First-principles data

- Fe6BGe2 (No. 189): HSE06 DOS within ~0.4 eV of E_F 0.303 states/eV per atom, spin polarization near the Fermi level -35.11 %, maximum local spin moment 2.736 Bohr magnetons